{"formula": "Sr2CmRuO6", "sg": "P21/c", "xc": "r2SCAN shifted to the HSE06 gap", "RI at 589 nm (13° from the c axis)": 2.65, "refractive index nb at 589 nm": 2.69, "n (λ = 589 nm, E at 21° to a)": 2.80}
{"formula": "tetragonal Sr2Ca2Bi2S", "sg": "I4/mmm", "xc": "r2SCAN+rVV10 shifted to the HSE06 gap", "refractive index at 589 nm (E ⊥ c)": 3.76, "n (E ∥ c, λ = 589 nm)": 3.83}
{"formula": "trigonal AcScUO6", "sg": "P-31c", "xc": "r2SCAN shifted to the HSE06 gap", "refractive index at 589 nm (E ⊥ c)": 2.06, "n (E ∥ c, λ = 589 nm)": 1.95}
{"formula": "orthorhombic Na2CaPbF8", "sg": "Pmmm", "xc": "r2SCAN shifted to the HSE06 gap", "real part of the refractive index for E ∥ a at 589 nm": 1.55, "refractive index nb at 589 nm": 1.54, "n (E ∥ c, λ = 589 nm)": 1.59}
{"formula": "monoclinic Na2V3F8", "sg": "C2/m", "xc": "r2SCAN+U shifted to the HSE06 gap", "refractive index along a* (λ = 589 nm)": 1.45, "refractive index nb at 589 nm": 1.49, "n (E ∥ c, λ = 589 nm)": 1.49}
{"formula": "C6H9NO4", "sg": "P212121", "xc": "r2SCAN+rVV10 shifted to the HSE06 gap", "real part of the refractive index for E ∥ a at 589 nm": 1.67, "refractive index nb at 589 nm": 1.62, "n (E ∥ c, λ = 589 nm)": 1.61}
{"formula": "monoclinic Bi2NiScO6", "sg": "Pc", "xc": "r2SCAN+U shifted to the HSE06 gap", "refractive index nb at 589 nm": 2.17, "RI at 589 nm (17° from the c axis)": 2.09, "n (λ = 589 nm, E at 17° to a)": 2.34}
{"formula": "monoclinic Na3Co(CO3)(PO4)", "sg": "P2_1", "xc": "r2SCAN+U shifted to the HSE06 gap", "refractive index nb at 589 nm": 1.56, "n (λ = 589 nm, E at 5° to a)": 1.61, "index of refraction at 589 nm almost perpendicular to the ab-plane": 1.64}
{"formula": "triclinic CsCa(N3)3·H2O", "sg": "P-1", "xc": "r2SCAN shifted to the HSE06 gap", "RI at 589 nm (20° from the c axis)": 1.50, "n (λ = 589 nm, E at 43° to a)": 1.63, "refractive index at 589 nm in a direction 32° from the b axis": 2.19}
{"formula": "tetragonal Na2SnGeO5", "sg": "P4/nmm", "xc": "r2SCAN shifted to the HSE06 gap", "refractive index at 589 nm (E ⊥ c)": 1.76, "n (E ∥ c, λ = 589 nm)": 1.78}
{"formula": "RbPb2BiCl8", "sg": "P2/m", "xc": "r2SCAN+rVV10 shifted to the HSE06 gap", "RI at 589 nm (30° from the c axis)": 1.99, "refractive index nb at 589 nm": 2.04, "n (λ = 589 nm, E at 31° to a)": 2.07}
{"formula": "monoclinic HfVO4", "sg": "C2/m", "xc": "r2SCAN+U shifted to the HSE06 gap", "n (λ = 589 nm, E at 9° to a)": 2.02, "refractive index nb at 589 nm": 2.08, "index of refraction at 589 nm almost perpendicular to the ab-plane": 2.20}